First-principles data

La₂Si in #189 / DFT-r2SCAN / average Bader charge of La: 0.96 e / average Bader charge of Si: -1.92 e
ZnSrSbF in #129, (101) face, top layer Sb, then ZnF / DFT-r2SCAN / shift of the outer Sb atoms toward the vacuum, relative to the slab midplane: 0.15 Å
Al₅P₃Sb₂ in #119 / DFT-r2SCAN / minimum optical phonon frequency ω_min at the Γ point (imaginary modes negative): 59.48 cm-1 / Tr(κL)/3 at 300 K: 25.87 W m-1 K-1 / κph(300 K) perpendicular to the c axis: 32.51 W m-1 K-1 / isotropic average of the lattice thermal conductivity tensor at 300 K in the absence of isotopic disorder: 26.15 W m-1 K-1
C₄H₁₁GaN₂S₂ in #14 / r2SCAN+rVV10 / convex hull distance ΔE_hull: 96 meV/atom / cohesive energy: 4.04 eV per atom / mass density: 1.89 g/cc
hexagonal MoSi₂, substitutional N on the Si site (N_Si), optimal growth conditions for forming the defect / r2SCAN with HSE06 band edges / E_f(q = -1, EF = E_VBM): 4.20 eV / E_f(q = -3, EF = E_VBM): 4.81 eV
RbBaAs in F-43m / PET-OMAD-S (machine-learned potential) / longitudinal acoustic velocity (polycrystalline average): 2.575 km s⁻¹ / speed of sound (shear waves, polycrystal): 1.435 km s⁻¹ / Debye temperature from elastic wave velocities: 138.4 K
hexagonal MgB₂ (10-11)/tetragonal Sn (101) junction / r2SCAN+rVV10 / W_sep: 1.51 J m-2 / minimum atom–atom distance between film and substrate: 2.40 Å / contact potential difference: -0.60 eV
alpha-MoTe₂, substitutional Pm on the Mo site (Pm_Mo) / r2SCAN+rVV10 with HSE06 band edges (remark: further charges may be stable) / non-4f unpaired-electron count for net charge 0: 1 / non-4f unpaired-electron count for net charge -1: 2
junction between LaSc₀.₅In₀.₅O₃ and Ba₀.₅Pb₀.₅Zr₀.₇₅Ge₀.₂₅O₃ on BaZr₀.₇₅Sn₀.₂₅O₃(001) / a dielectric-dependent hybrid with spin–orbit coupling / valence-band edge of LaSc₀.₅In₀.₅O₃ above that of Ba₀.₅Pb₀.₅Zr₀.₇₅Ge₀.₂₅O₃: -0.322 eV / theoretical bandgap of LaSc₀.₅In₀.₅O₃: 6.128 eV / theoretical bandgap of Ba₀.₅Pb₀.₅Zr₀.₇₅Ge₀.₂₅O₃: 4.683 eV
Ag₃Mg₂P₃O₁₂ in #15 / DFT-r2SCAN / shortest P–O bond length: 1.53 Å / shortest Mg–O bond length: 2.02 Å / shortest Ag–O bond length: 2.15 Å
Pd₆ScSb in #123 / DFT-r2SCAN / high-energy cut-off of the phonon spectrum: 27 meV
Si₀.₆₁Mg₀.₃₉O₁.₀₅N₀.₃₇ glass / r2SCAN+rVV10 (remark: a learned potential made the glass) / ρ: 2.805 g/cc / modulus of elasticity: 120.987 GPa / ⟨CN_cation⟩: 4.328 / average distance between bonded atoms: 1.839 Å / formation energy relative to the pure elements: -2.453 eV per atom